Compound, Space group, Theory, Result
barium magnesium oxide BaMgO₂, P3₁21, r²SCAN, unit-cell volume 203.6 Å³; number of atoms in the cell 12
iron palladium aluminum boride Fe₂PdAl₂B₂, Cmmm, r²SCAN, unit-cell volume (Z = 2) 147.7 Å³; volume per atom 10.55 Å³